formula  space group  case  theory  remark  result
Sc11Nb3O24  #1  W_{Nb} center, site 1a: 0.61 0.08 0.78  r²SCAN with HSE06 band edges  further charges may be stable  0–0 transition energy for hole capture starting from charge state 0 3.79 eV; lattice reorganization energy λ (h⁺ capture, initial q = 0) 0.78 eV; mean energy of the phonons coupled to hole capture by a centre of charge 0 86 meV; PL peak position for radiative hole capture by the 0 charge state 3.01 eV
BaTaF7  Pa-3  Hf on Ta's site  r²SCAN with HSE06 band edges  -  ZPL of the conduction-band-to-defect transition (initial charge state 0) 6.14 eV; structural relaxation energy after a defect of charge 0 captures an electron 2.43 eV; average phonon energy for electron capture in charge state 0 48 meV; lower bound on the electron–phonon coupling strength (Huang–Rhys S) for electron capture at defect charge 0 50.1; peak emission energy Eem for electron capture at charge 0 (if radiative) 3.72 eV
CuAlGeS4  #82  Sb_{Ge} center  r²SCAN with HSE06 band edges  -  ZPL of the conduction-band-to-defect transition (initial charge state +1) 1.61 eV; structural relaxation energy after a defect of charge +1 captures an electron 0.45 eV; average phonon energy for electron capture in charge state +1 42 meV; lower bound on the electron–phonon coupling strength (Huang–Rhys S) for electron capture at defect charge +1 10.6; classical nonradiative multiphonon (NMP) barrier for electron capture in charge state +1 0.75 eV; peak emission energy Eem for electron capture at charge +1 (if radiative) 1.16 eV
LiAsF6  #148  Si_{As} center  r²SCAN with HSE06 band edges  further charges may be stable  ZPL of the conduction-band-to-defect transition (initial charge state 0) 4.23 eV; structural relaxation energy after a defect of charge 0 captures an electron 2.66 eV; average phonon energy for electron capture in charge state 0 69 meV; lower bound on the electron–phonon coupling strength (Huang–Rhys S) for electron capture at defect charge 0 38.7; classical nonradiative multiphonon (NMP) barrier for electron capture in charge state 0 0.23 eV; peak emission energy Eem for electron capture at charge 0 (if radiative) 1.57 eV
Al3O3N  #166  Al_{N} center  r²SCAN with HSE06 band edges  -  0–0 transition energy for hole capture starting from charge state +1 4.16 eV; lattice reorganization energy λ (h⁺ capture, initial q = +1) 1.54 eV; mean energy of the phonons coupled to hole capture by a centre of charge +1 63 meV; HR factor S, lower limit (h⁺ capture, charge state +1) 24.3; classical hole capture barrier from the configuration coordinate diagram (initial charge +1) 1.12 eV; PL peak position for radiative hole capture by the +1 charge state 2.62 eV
ScAl7N8  #8  Cr_{Sc} center  HSE06  -  0–0 transition energy for hole capture starting from charge state 0 2.84 eV; lattice reorganization energy λ (h⁺ capture, initial q = 0) 0.84 eV; mean energy of the phonons coupled to hole capture by a centre of charge 0 84 meV; HR factor S, lower limit (h⁺ capture, charge state 0) 10.0; classical hole capture barrier from the configuration coordinate diagram (initial charge 0) 1.17 eV; PL peak position for radiative hole capture by the 0 charge state 1.99 eV
Cu2MgSiTe3S  Cm  P on Si's site  r²SCAN+rVV10 with HSE06 band edges  -  ZPL of the conduction-band-to-defect transition (initial charge state +1) 0.93 eV; structural relaxation energy after a defect of charge +1 captures an electron 0.19 eV; average phonon energy for electron capture in charge state +1 24 meV; lower bound on the electron–phonon coupling strength (Huang–Rhys S) for electron capture at defect charge +1 7.7; classical nonradiative multiphonon (NMP) barrier for electron capture in charge state +1 0.73 eV; peak emission energy Eem for electron capture at charge +1 (if radiative) 0.74 eV
orthorhombic V2O5  #59  Si_{V} center  HSE06  further charges may be stable  0–0 transition energy for hole capture starting from charge state -1 2.16 eV; lattice reorganization energy λ (h⁺ capture, initial q = -1) 1.41 eV; mean energy of the phonons coupled to hole capture by a centre of charge -1 65 meV; HR factor S, lower limit (h⁺ capture, charge state -1) 21.7; classical hole capture barrier from the configuration coordinate diagram (initial charge -1) 0.10 eV
Sr6ScAl(BO3)6  #148  V_{O} center, at (0.01, 0.26, 0.19), Wyckoff 18f  r²SCAN with HSE06 band edges  -  0–0 transition energy for hole capture starting from charge state 0 3.46 eV; lattice reorganization energy λ (h⁺ capture, initial q = 0) 1.22 eV; mean energy of the phonons coupled to hole capture by a centre of charge 0 99 meV; classical hole capture barrier from the configuration coordinate diagram (initial charge 0) 1.03 eV; PL peak position for radiative hole capture by the 0 charge state 2.24 eV; full width at half maximum of the emission band at 300 K for hole capture at charge 0 0.84 eV
rutile HfO2  -  Hf_{i} center  r²SCAN with HSE06 band edges  further charges may be stable  0–0 transition energy for hole capture starting from charge state +3 3.81 eV; lattice reorganization energy λ (h⁺ capture, initial q = +3) 0.97 eV; mean energy of the phonons coupled to hole capture by a centre of charge +3 66 meV; HR factor S, lower limit (h⁺ capture, charge state +3) 14.7; classical hole capture barrier from the configuration coordinate diagram (initial charge +3) 2.06 eV; PL peak position for radiative hole capture by the +3 charge state 2.83 eV
chalcopyrite Ga2SbAs  -  Sb_{Ga} center  r²SCAN+rVV10 with HSE06 band edges  -  0–0 transition energy for hole capture starting from charge state 0 0.68 eV; lattice reorganization energy λ (h⁺ capture, initial q = 0) 0.22 eV; mean energy of the phonons coupled to hole capture by a centre of charge 0 16 meV; HR factor S, lower limit (h⁺ capture, charge state 0) 13.7; classical hole capture barrier from the configuration coordinate diagram (initial charge 0) 0.25 eV; PL peak position for radiative hole capture by the 0 charge state 0.47 eV
2H-CuScO2  -  N_{O} center  r²SCAN with HSE06 band edges  further charges may be stable  ZPL of the conduction-band-to-defect transition (initial charge state 0) 2.86 eV; structural relaxation energy after a defect of charge 0 captures an electron 0.46 eV; average phonon energy for electron capture in charge state 0 69 meV; lower bound on the electron–phonon coupling strength (Huang–Rhys S) for electron capture at defect charge 0 6.7; classical nonradiative multiphonon (NMP) barrier for electron capture in charge state 0 3.11 eV; peak emission energy Eem for electron capture at charge 0 (if radiative) 2.40 eV